CaPbMnO4 (space group Aea2) by r2SCAN -> ΔEf -2.14 eV atom⁻¹
BiPbZnY₂ (space group P6₃/mmc) by r2SCAN -> ΔEf -0.78 eV atom⁻¹
KCsP₃ (space group Fmmm) by PBE -> ΔEf -0.48 eV atom⁻¹
(H3O)SiH3F2 (space group P1) by r²SCAN+D3 -> ΔEf -1.07 eV atom⁻¹
HgCu₂I₄ (space group P-42m) by r2SCAN -> ΔEf -0.41 eV atom⁻¹
TiTa₂CN₂ (space group P-6m2) by r2SCAN -> ΔEf -1.08 eV atom⁻¹
K₂SO₄ (space group P6₃mc) by r2SCAN -> ΔEf -2.00 eV atom⁻¹; vs expt.: K2SO4 (II, Pnma): formation enthalpy -342.66 kcal/mol (298 K)
NbLiO₂ (space group P6₃/mmc) by HSE06 -> ΔEf -2.49 eV atom⁻¹
orthorhombic HfCaO₃ (space group Pnma) by r²SCANh -> ΔEf -3.67 eV atom⁻¹; vs expt.: formation enthalpy -433 kcal/mol, or -3.755 eV/atom (298 K)
VCrPb₂O₆ (space group P2₁/m) by r²SCAN+U -> ΔEf -2.01 eV atom⁻¹
HgBa₄ (space group Immm) by r²SCAN+rVV10 -> ΔEf -0.23 eV atom⁻¹
WNaO₂N (space group P4mm) by r2SCAN -> ΔEf -1.69 eV atom⁻¹